Simulation summary

With r²SCAN, we obtain for B2 MgY [Pm3̄m] a square root of the per-axis mean-square displacement (MSD) of Y at 298 K of 0.108 Å and a square root of the per-axis mean-square displacement (MSD) of Mg at 298 K of 0.117 Å.